Simulation summary

Task: estimate the PBE0 result for Y-site Ge paired with a H interstitial in cubic Y<sub>2</sub>O<sub>3</sub> (remark: some electrons of Ge_Y–H_i(-4) may be the host's own; some electrons of Ge_Y(-3) may be the host's own).
Answer: E<sub>bind</sub> (energy cost of separating the pair) for (Ge<sub>Y</sub>–H<sub>i</sub>)<sup>4-</sup> formed from Ge<sub>Y</sub><sup>3-</sup> + H<sub>i</sub><sup>1-</sup> -0.70 eV

Q: What does r²SCAN give for Hf<sub>2</sub>Ir<sub>3</sub>Sn<sub>2</sub> (R3m)?
A: The bulk resistivity times mean free path along the axis where the product is largest is 35.0 ×10⁻¹⁶ Ω m² and the transport spin polarization is 96 %.

Q: What does r²SCAN give for NbFeIrAl (F-43m)?
A: The unscreened intraband plasma energy is 2.60 eV, the first (lowest) plasmon energy is 19.19 eV, the solar-weighted absorptance of an optically thick sample is 48 %, the daylight transmission at 10 nm thickness is 20 % and the avg. Im ε<sub>inter</sub> for λ from 800 to 2500 nm is 30.

Q: What does HSE06+D3(BJ) give for AgHSe (Aem2) (remark: doubtful: it relaxed to a cell whose proportions differ from the given one's by over 8%)?
A: The volume per atom is 19.6 A^3/atom.